DFT results

r2SCAN+rVV10 predicts that Bi3Se3O in P63/m has a unit cell volume of 391.8 Å³ and a number of atoms in the cell of 14.